Simulation summary

According to MS-PBEl, Ba₄Te₃Se in Im3̄m has a cell volume of 596.1 Å³, a number of formula units Z of 2 and a volume per atom of 37.25 Å³.
At the GGA-PBE level, VWO₄ (vanadium tungsten oxide) in Pmn2₁ shows a cell volume of 129.9 Å³ and a number of atoms in the cell of 12.
At the r²SCAN level, SrCa₂SnO (strontium calcium tin oxide) in P4/mmm shows a cell volume (5 atoms) of 120.2 Å³.
According to r2SCAN+rVV10, Y₃Zr₂Sb₃ (yttrium zirconium antimonide) in P6₃/mcm has a cell volume of 400.2 Å³, a number of atoms in the cell of 16 and a volume per atom of 25.01 Å³.
According to SevenNet-0 (machine-learned potential), MgLa3Y2 in P4/mmm has a cell volume of 201.9 Å³ and a number of formula units Z of 1.
According to GGA-PBEsol, monoclinic Ni₃Se₄ has a cell volume of 223.5 Å³ and a number of formula units Z of 2.
According to r2SCAN+rVV10, Zr2Br3Cl3 in P-62m has a cell volume of 231.1 Å³ and a number of formula units Z of 1.
According to r2SCAN+rVV10, RbBr3 in R-3m has a cell volume (hexagonal axes, Z = 3) of 400.0 Å³ and a volume per atom of 33.33 Å³.
According to GGA-PBE, Mn3W2O12 in P-3 has a cell volume of 210.5 Å³ and a number of formula units Z of 1.
At the GGA-PBE level, rock-salt BaS shows a cell volume (Z = 4) of 265.4 Å³.
According to r²SCAN, LiLuF4 in I41/a has a cell volume of 274.4 Å³, a number of atoms in the cell of 24 and a volume per atom of 11.43 Å³.
According to GGA-PBEsol, Nb₃VB₄ (niobium vanadium boride) in Pc has a cell volume of 171.0 Å³ and a number of formula units Z of 2.